Crystal & Space group & System & Functional & Remark & Result \\
\hline
Pd2CuZn & P4/mmm & - & r2SCAN & - & formation energy -0.41 eV per atom \\
Sr3Al3NbSi2O14 & P321 & n-type conduction & HSE06+SOC & The electrons are so heavy that they may hop rather than move in bands, which the calculation assumes & Seebeck coefficient at 900 K (doping 1e+18 per cm³) -812 μV/K; Seebeck coefficient at 900 K (doping 1e+19 per cm³) -613 μV/K; Seebeck coefficient at 900 K (doping 1e+20 per cm³) -414 μV/K; Seebeck coefficient at 900 K (doping 1e+21 per cm³) -212 μV/K \\
Y6CoGa2 & P-62m & - & r2SCAN & - & formation energy -0.33 eV per atom \\
HfZrSi2O8 & P422 & - & r2SCAN & - & density 6.514 g/cm³; mean distance to the nearest neighbour 1.751 Å; lattice constant a 5.070 Å; lattice constant c 4.501 Å; mean distance from the Si site to its 4 nearest neighbours 1.661 Å \\
wurtz-stannite AgCd2GaS4 & - & - & r²SCAN+SOC & - & undoped Seebeck coefficient with scattering by density of states (900 K) -862 μV/K \\
Y2Pd3AgGe4 & P-4m2 & - & r2SCAN & - & unscreened plasma energy of free electrons 5.23 eV; least unscreened plasma energy over polarisations 4.77 eV; lowest plasmon 14.63 eV; plasmonic quality −ε1/ε2 at 633 nm 0.47; sunlight absorbed by an opaque piece 39 %; daylight through a 10 nm film 38 % \\
Hf3NbRh2 & P4/mmm & - & HSE06 & - & calculated band gap 0.00 eV \\
La2ScAu3Al4 & P-4m2 & - & r2SCAN & - & reflectance (450 nm) 51 %; reflectance (550 nm) 49 %; reflectance (633 nm) 56 %; reflectance (650 nm) 56 % \\